{"formula": "monoclinic ULiRbCl5", "sg": "C2/c", "xc": "r²SCAN+U shifted to the HSE06 gap", "photon energy at which the direct absorption coefficient reaches 1 μm⁻¹ [eV]": 3.12, "calculated onset–gap separation (E_onset − E_gap) [eV]": 0.02, "photon energy at which the direct absorption coefficient reaches 10 μm⁻¹ [eV]": 3.19, "direct optical absorption coefficient α at λ = 589 nm [per μm]": 0.00, "ideal solar conversion efficiency of a 0.5 micron thick PV cell without phonon-assisted absorption [%]": 3.2}
{"formula": "trigonal RhSrLiF6", "sg": "P312", "xc": "r²SCAN shifted to the HSE06 gap", "photon energy at which the direct absorption coefficient reaches 1 μm⁻¹ [eV]": 4.75, "calculated onset–gap separation (E_onset − E_gap) [eV]": 0.07, "photon energy at which the direct absorption coefficient reaches 10 μm⁻¹ [eV]": 7.88, "direct optical absorption coefficient α at λ = 589 nm [per μm]": 0.00, "ideal solar conversion efficiency of a 0.5 micron thick PV cell without phonon-assisted absorption [%]": 0.0}
{"formula": "tetragonal Al2Ba2KF11", "sg": "I4/mmm", "xc": "r²SCAN shifted to the HSE06 gap", "photon energy at which the direct absorption coefficient reaches 1 μm⁻¹ [eV]": 9.79, "calculated onset–gap separation (E_onset − E_gap) [eV]": 0.23, "photon energy at which the direct absorption coefficient reaches 10 μm⁻¹ [eV]": 10.51, "direct optical absorption coefficient α at λ = 589 nm [per μm]": 0.00, "ideal solar conversion efficiency of a 0.5 micron thick PV cell without phonon-assisted absorption [%]": 0.0}
{"formula": "triclinic C13H14N2O6S", "sg": "P-1", "xc": "r²SCAN+rVV10 shifted to the HSE06 gap", "photon energy at which the direct absorption coefficient reaches 1 μm⁻¹ [eV]": 4.40, "calculated onset–gap separation (E_onset − E_gap) [eV]": 0.05, "photon energy at which the direct absorption coefficient reaches 10 μm⁻¹ [eV]": 4.51, "direct optical absorption coefficient α at λ = 589 nm [per μm]": 0.00, "ideal solar conversion efficiency of a 0.5 micron thick PV cell without phonon-assisted absorption [%]": 0.0}
{"formula": "monoclinic UY2Ca3N6", "sg": "C2/m", "xc": "r²SCAN shifted to the HSE06 gap", "photon energy at which the direct absorption coefficient reaches 1 μm⁻¹ [eV]": 2.84, "calculated onset–gap separation (E_onset − E_gap) [eV]": 0.06, "photon energy at which the direct absorption coefficient reaches 10 μm⁻¹ [eV]": 3.05, "direct optical absorption coefficient α at λ = 589 nm [per μm]": 0.00, "ideal solar conversion efficiency of a 0.5 micron thick PV cell without phonon-assisted absorption [%]": 6.3}
{"formula": "rhombohedral Th2H2TeS2", "sg": "R-3m", "xc": "r²SCAN+rVV10 shifted to the HSE06 gap", "photon energy at which the direct absorption coefficient reaches 1 μm⁻¹ [eV]": 3.47, "calculated onset–gap separation (E_onset − E_gap) [eV]": 0.06, "photon energy at which the direct absorption coefficient reaches 10 μm⁻¹ [eV]": 3.57, "direct optical absorption coefficient α at λ = 589 nm [per μm]": 0.00, "ideal solar conversion efficiency of a 0.5 micron thick PV cell without phonon-assisted absorption [%]": 1.4}
{"formula": "triclinic C10H8BrN3O2", "sg": "P-1", "xc": "r²SCAN+rVV10 shifted to the HSE06 gap", "photon energy at which the direct absorption coefficient reaches 1 μm⁻¹ [eV]": 3.40, "calculated onset–gap separation (E_onset − E_gap) [eV]": 0.04, "photon energy at which the direct absorption coefficient reaches 10 μm⁻¹ [eV]": 3.40, "direct optical absorption coefficient α at λ = 589 nm [per μm]": 0.00, "ideal solar conversion efficiency of a 0.5 micron thick PV cell without phonon-assisted absorption [%]": 1.7}
{"formula": "hexagonal Sc2S3O9", "sg": "P63/m", "xc": "r²SCAN shifted to the HSE06 gap", "photon energy at which the direct absorption coefficient reaches 1 μm⁻¹ [eV]": 5.31, "calculated onset–gap separation (E_onset − E_gap) [eV]": 0.21, "photon energy at which the direct absorption coefficient reaches 10 μm⁻¹ [eV]": 5.95, "direct optical absorption coefficient α at λ = 589 nm [per μm]": 0.00, "ideal solar conversion efficiency of a 0.5 micron thick PV cell without phonon-assisted absorption [%]": 0.0}
{"formula": "CsNaV2O6", "sg": "C2/c", "xc": "r²SCAN shifted to the HSE06 gap", "photon energy at which the direct absorption coefficient reaches 1 μm⁻¹ [eV]": 4.62, "calculated onset–gap separation (E_onset − E_gap) [eV]": 0.10, "photon energy at which the direct absorption coefficient reaches 10 μm⁻¹ [eV]": 4.92, "direct optical absorption coefficient α at λ = 589 nm [per μm]": 0.00, "ideal solar conversion efficiency of a 0.5 micron thick PV cell without phonon-assisted absorption [%]": 0.0}
{"formula": "monoclinic C10H8CaF4O6", "sg": "C2/c", "xc": "r²SCAN+rVV10 shifted to the HSE06 gap", "photon energy at which the direct absorption coefficient reaches 1 μm⁻¹ [eV]": 4.49, "calculated onset–gap separation (E_onset − E_gap) [eV]": 0.00, "photon energy at which the direct absorption coefficient reaches 10 μm⁻¹ [eV]": 4.57, "direct optical absorption coefficient α at λ = 589 nm [per μm]": 0.00, "ideal solar conversion efficiency of a 0.5 micron thick PV cell without phonon-assisted absorption [%]": 0.0}
{"formula": "orthorhombic C5H6O3", "sg": "P212121", "xc": "r²SCAN+rVV10 shifted to the HSE06 gap", "photon energy at which the direct absorption coefficient reaches 1 μm⁻¹ [eV]": 6.37, "calculated onset–gap separation (E_onset − E_gap) [eV]": 0.11, "photon energy at which the direct absorption coefficient reaches 10 μm⁻¹ [eV]": 7.51, "direct optical absorption coefficient α at λ = 589 nm [per μm]": 0.00, "ideal solar conversion efficiency of a 0.5 micron thick PV cell without phonon-assisted absorption [%]": 0.0}
{"formula": "C15H11AgCl3N5O3", "sg": "P-1", "xc": "r²SCAN+rVV10 shifted to the HSE06 gap", "photon energy at which the direct absorption coefficient reaches 1 μm⁻¹ [eV]": 2.96, "calculated onset–gap separation (E_onset − E_gap) [eV]": 0.03, "direct optical absorption coefficient α at λ = 589 nm [per μm]": 0.00, "ideal solar conversion efficiency of a 0.5 micron thick PV cell without phonon-assisted absorption [%]": 3.6}